Computed values

Formula	Symmetry	Case	Theory	Remark	Result
a-Al–O (40 at.% Al and 60 at.% O)	-	Rh_Al defect, mean over sites	HSE06 hybrid DFT	this method failed its lab check; a learned potential made the glass	charge-state transition level (+1/0) referenced to the VBM 1.31 eV; charge-state transition level (+1/0) under the CBM 4.15 eV; charge-state transition level (0/-1) referenced to the VBM 3.10 eV; charge-state transition level (0/-1) under the CBM 2.36 eV; charge-state transition level (-1/-2) referenced to the VBM 4.68 eV; charge-state transition level (-1/-2) under the CBM 0.78 eV
ferroelectric LiTaO3	-	V_O defect	r2SCAN with HSE06 band edges	further charges may be stable	charge-state transition level (+2/+1) referenced to the VBM 4.23 eV; charge-state transition level (+2/+1) under the CBM 1.16 eV; charge-state transition level (+1/0) referenced to the VBM 4.55 eV; charge-state transition level (+1/0) under the CBM 0.84 eV
MgCd2ZnO4	Imma	Zn vacancy	DD-RSH-CAM	further charges may be stable	charge-state transition level (+2/-2) referenced to the VBM 1.12 eV; charge-state transition level (+2/-2) under the CBM 1.78 eV
Si2(CN2)N2	Aea2	Cu on C's site	HSE06 hybrid DFT	-	charge-state transition level (0/-1) referenced to the VBM 2.28 eV; charge-state transition level (0/-1) under the CBM 3.51 eV; charge-state transition level (-1/-2) referenced to the VBM 3.53 eV; charge-state transition level (-1/-2) under the CBM 2.26 eV; charge-state transition level (-2/-3) referenced to the VBM 3.83 eV; charge-state transition level (-2/-3) under the CBM 1.96 eV